r2SCAN+SOC predicts that CuInSn [P21/m] has a formation energy per atom of 0.04 eV atom⁻¹.